First-principles data

Y<sub>3</sub>PdAl<sub>5</sub> (space group No. 189) by PBEsol → unit cell volume 181.4 Å³, number of formula units Z 1, volume per atom 20.16 Å³
ZnAg<sub>2</sub>Mn<sub>2</sub>O<sub>6</sub> (space group No. 148) by r2SCAN → volume of the conventional unit cell (hexagonal axes) 381.1 Å³, number of formula units Z 3
FeCoPb (space group P63/mmc) by PET-OMat-S (machine-learned potential) → unit cell volume (Z = 2) 92.78 Å³, volume per atom 15.46 Å³
Hg<sub>7</sub>Se<sub>5</sub>Te<sub>2</sub> (space group No. 160) by Stillinger-Weber (force field) → cell volume V (hexagonal axes, Z = 3) 1246 Å³
Rh<sub>3</sub>Sn<sub>7</sub> (space group No. 229) by r2SCAN → cell volume (40 atoms) 834.4 Å³
KBaGdWO6 (space group F-43m) by r2SCAN → volume of the unit cell (40 atoms) 593.2 Å³, volume per atom 14.83 Å³
SnSSe (space group No. 186) by LDA → unit cell volume (Z = 2) 137.8 Å³
ReB2-type MnB<sub>2</sub> (space group No. 194) by r2SCAN → unit-cell volume (6 atoms) 46.02 Å³